DFT results

[r2SCANh] BaMg2Bi2 (No. 164): ΔEf = -0.84 eV/atom
[HSE06] RbCuScS3 (No. 63): computed bandgap = 0.18 eV
[WC] Mg2CdSnSe4 (No. 25): computed bandgap = 0.00 eV
[r2SCAN+rVV10] LiTl2ScCl6 (No. 225): bulk modulus K = 32 GPa
[HSE06] CuBiO3(0 0 1) surface (No. 14), 12.6 Å film: surface EA = 4.43 eV
[r2SCAN] Y2Ir4Ga3Ge (No. 115): nearest-neighbour Ir–Ga distance = 2.43 angstrom, nearest-neighbour Ir–Ge distance = 2.47 angstrom, nearest-neighbour Y–Ir distance = 3.16 angstrom
[r2SCAN+U and HSE06] MnHf(AsO4)2 (I-4m2): C11 = 273 GPa, C12 = 64.9 GPa, C13 = 120 GPa, C33 = 381 GPa, C44 = 75.1 GPa, C66 = 33.4 GPa
[r2SCAN] cubic scandium oxide (No. 206), Si atom occupying a Sc lattice site (Si_Sc): metastable ε(0/+) − Ev = 4.43 eV, metastable ε(−/0) − Ev = 4.19 eV
[r2SCAN+U] USnCl6 (No. 163): μ0M = 0.095 T
[PBEsol] WAsBr (Pnma), (001) surface: work function φ = 5.26 eV
[r2SCAN with HSE06 band edges] ilmenite-type zinc metastannate (No. 148), N atom occupying an O lattice site (N_O): spectral width of the emission at room temperature (h⁺ capture, initial q = -1) = 0.54 eV
[r2SCAN+rVV10 and r2SCAN] K2SmP2S7 (No. 5): electron Fröhlich coupling constant = 3.23, e⁻ polaron binding energy = 78 meV, electron polaron effective mass = 2.4 mₑ, Fröhlich polaron coupling constant for holes = 3.47, binding energy of the hole polaron = 84 meV, polaron-renormalized hole effective mass = 3.2 mₑ
[r2SCAN+U+rVV10] NiCl2·4H2O (No. 14): VB1–VB2 splitting in the spin channel of the VBM = 0.00 eV
[r2SCAN] ScZr4Rh (No. 12): mean Sc Bader volume = 12.6 Å3, mean Zr Bader volume = 21.3 Å3, mean Rh Bader volume = 29.1 Å3
[r2SCAN + spin-orbit coupling] BaSrHfSnO6 (F-43m), holes: S at carrier concentration 1e+18 cm⁻³ and T = 600 K = 806 uV/K, S at carrier concentration 1e+19 cm⁻³ and T = 600 K = 608 uV/K, S at carrier concentration 1e+20 cm⁻³ and T = 600 K = 410 uV/K, S at carrier concentration 1e+21 cm⁻³ and T = 600 K = 214 uV/K
[HSE06] h-BN (P63/mmc), W on B's site: ε(2−/−) − Ev = 5.44 eV, Ec − ε(2−/−) = 0.07 eV
[r2SCAN+rVV10] I41/amd TiO2(112) on I41/a SrMoO4(001): interfacial work of separation = 1.31 J/m^2, shortest interatomic distance across the interface = 2.19 angstrom, interface dipole (ID) = 1.43 eV
[r2SCAN+U] PtCr2O6 (No. 58): average partial charge on platinum by Bader partitioning = 1.74 e, average partial charge on chromium by Bader partitioning = 2.05 e, average partial charge on oxygen by Bader partitioning = -0.97 e
[HSE06] AmCm4O10 (R-3m): computed single-spin-channel band gap = 5.43 eV
[r2SCAN with HSE06 band edges] Mg2ZnN2 (No. 139), Cr atom occupying a Mg lattice site (Cr_Mg) (remark: further charges may be stable): ZPL position for electron capture by a center of charge +3 = 1.07 eV, Franck–Condon relaxation energy on electron trapping by the +3 charge state = 0.43 eV, mean phonon energy ħω for electron capture at q = +3 = 33 meV, lower bound on the electron–phonon coupling strength (Huang–Rhys S) for electron capture at defect charge +3 = 12.9, configuration-coordinate crossing-point barrier for electron capture by the +3 charge state = 0.24 eV, luminescence peak if a centre of charge +3 captures an electron radiatively = 0.64 eV
[r2SCAN] SnVO2(0001) surface (No. 166), top layer a half layer of Sn, then O: displacement of surface tin atoms away from the middle of the slab = -0.16 angstrom
[MEAM (force field)] face-centered cubic silver, +2% uniaxial strain along [110], other dimensions held: energy relative to the unstrained structure = 3.202 meV/atom, stress along the uniaxial loading direction (positive for tension) = 2.909 GPa
[r2SCAN+U] FeP2O7 (No. 9): mean Fe Bader volume = 8.5 Å3, mean P Bader volume = 2.8 Å3, mean O Bader volume = 16.1 Å3
[r2SCAN] Cu2Al2Se3S(1 1 0) surface (No. 5), top layer Cu, then Se and, on the other side, top layer Se, then Al and Se: mean specific surface energy = 0.48 J/m^2, mean tensile surface stress averaged over in-plane directions = 0.2 N/m